Computed values

NaBi(SeO$_{4}$)$_{2}$ (C2/m)
functional: hybrid DFT (HSE06)
conventional cell volume (24 atoms): 391.0 Å³

scandium indium nitride Sc$_{6}$InN$_{7}$ (C2/m)
functional: MACE-MPA-0 (machine-learned potential)
unit cell volume (Z = 2): 326.3 Å³
volume per atom: 11.65 Å³

yttrium zirconium nitride Y$_{8}$ZrN$_{11}$ (P4/mmm)
functional: DFT (r2SCAN)
unit cell volume (20 atoms): 299.6 Å³

strontium scandium oxide Sr$_{2}$Sc$_{2}$O$_{5}$ (Pnma)
functional: DFT (r2SCAN)
conventional cell volume (Z = 4): 482.0 Å³

HfMo$_{5}$Ga$_{2}$ intermetallic (P$\bar{4}$m2)
functional: DFT (PBEsol)
cell volume V (Z = 1): 123.6 Å³
volume per atom: 15.45 Å³

lanthanum orthotantalate (C2/c)
functional: DFT (r2SCAN)
volume of the conventional unit cell (Z = 8): 662.4 Å³

FeB-type thorium monosilicide
functional: r2SCAN0
cell volume V (8 atoms): 194.6 Å³

Co$_{6}$AsP (C2)
functional: DFT (PBEsol)
cell volume: 347.7 Å³
number of formula units Z: 4
volume per atom: 10.87 Å³